Computed values

monoclinic Bi1 Cl1 I2 Zn3 [Pm] | LMBJ | directionally averaged hole effective mass (harmonic mean) 0.260 mₑ